Mg2ZnTe3 [Cc]; Boltzmann equation in r²SCAN+rVV10; κL anisotropy (max/min) at 300 K from the r²SCAN phonon BTE: 1.13; lattice thermal conductivity along the least conductive direction at 300 K (BTE, r2SCAN): 9.45 W/m·K; mean relative spectral width of the phonon modes at 300 K from Boltzmann transport theory at the r²SCAN level: 0.95 %; r²SCAN+rVV10 κl,avg at T = 300 K: 9.98 W/m·K
ordered SiTe0.875Se0.125 [R3m]; Boltzmann equation in r²SCAN+rVV10 (remark: without scattering by electrons); κL anisotropy (max/min) at 300 K from the r²SCAN phonon BTE: 1.37; lattice thermal conductivity along the least conductive direction at 300 K (BTE, r2SCAN): 3.29 W/m·K; r²SCAN+rVV10 κl,avg at T = 300 K: 4.1 W/m·K
FeAlO3 [R-3]; Boltzmann equation in r²SCAN (remark: without scattering by spins); κL anisotropy (max/min) at 300 K from the r²SCAN phonon BTE: 1.02; lattice thermal conductivity along the least conductive direction at 300 K (BTE, r2SCAN): 14.29 W/m·K; average κL (r2SCAN, 300 K): 14.47 W/m·K
SrZn2As2 [P-3m1]; Boltzmann equation in r²SCAN+rVV10; κL anisotropy (max/min) at 300 K from the r²SCAN phonon BTE: 1.74; lattice thermal conductivity along the least conductive direction at 300 K (BTE, r2SCAN): 3.78 W/m·K; mean relative phonon linewidth at 300 K (dispersion-corrected r2SCAN): 1.9 %; Tr(κL)/3 at 300 K from DFT (r2SCAN) and the Boltzmann transport equation: 5.64 W/m·K